Crystal & Space group & Theory & Result \\
\hline
trigonal O$_6$ReSrTe & P312 & SevenNet-0 (machine-learned potential) & volume of the conventional unit cell (Z = 1) 141.1 Å³ \\
trigonal AlGa$_4$InSb$_6$ & P3m1 & PET-OMAD-S (machine-learned potential) & cell volume (Z = 1) 355.4 Å³ \\
Zr3TiN2 & Amm2 & PET-MAD-S 1.6 (machine-learned potential) & volume of the unit cell 181.9 Å³; number of formula units Z 2 \\
cubic AlBe$_5$ & F$\bar{4}$3m & PBE & cell volume V (24 atoms) 222.7 Å³; volume per atom 9.280 Å³ \\
tetragonal GeNiP$_4$Si$_2$ & I$\bar{4}$2m & r²SCAN & cell volume V 284.8 Å³; number of atoms in the cell 16 \\
rhombohedral AlLaNiZn & R3m & r²SCAN & cell volume V (hexagonal axes, Z = 3) 240.7 Å³ \\
Rb4Ge2Sb2OS7I2 & P1 & r2SCAN+rVV10 & unit cell volume (Z = 1) 548.6 Å³ \\
Ca2Ni3ZnGe4 & P-4m2 & r²SCAN & unit-cell volume 166.3 Å³; number of atoms in the cell 10; volume per atom 16.63 Å³ \\